Simulation summary

r2SCAN gives Ag2TlP2 (Cmcm) a unit cell volume of 437.0 Å³ and a number of formula units Z of 4.